compound; symmetry; functional; result
MgZnCd₂TeSe₃; Cm, No. 8; DFT-r2SCAN; "cell volume 451.0 Å³; number of formula units Z 2"
YRuSn2; Cmcm; PET-OMat-S (machine-learned potential); cell volume (16 atoms) 351.8 Å³
CsMnSeBr₆; P1, No. 1; r2SCAN+U+rVV10; "cell volume (Z = 1) 302.6 Å³; volume per atom 33.62 Å³"
Zr₂PtPd₃Si₄; P4̄m2, No. 115; DFT-r2SCAN; "cell volume 160.2 Å³; number of formula units Z 1"
rock-salt calcium sulphide; -; DFT-r2SCAN; cell volume (Z = 4) 185.5 Å³
Cd4S3Se; Pmn21; DFT-HSE06; cell volume (16 atoms) 422.2 Å³
CoPt2Zn; P4/mmm; DFT-r2SCAN; "cell volume 55.16 Å³; number of atoms in the cell 4; volume per atom 13.79 Å³"
AlVO₄ (aluminium vanadate); F4̄3m, No. 216; PBEsol+U; "cell volume (Z = 4) 516.6 Å³; volume per atom 21.52 Å³"
CaO2; Immm; HISS; "cell volume 75.61 Å³; number of atoms in the cell 6"
Rb3Pb2US6; C2/m; r2SCAN+rVV10; "cell volume 692.6 Å³; number of atoms in the cell 24; volume per atom 28.86 Å³"
CrB-type YGe; -; DFT-PBEsol; cell volume (8 atoms) 180.3 Å³
LaSi2; I4/mmm; DFT-r2SCAN; "cell volume 156.6 Å³; number of formula units Z 2; volume per atom 26.10 Å³"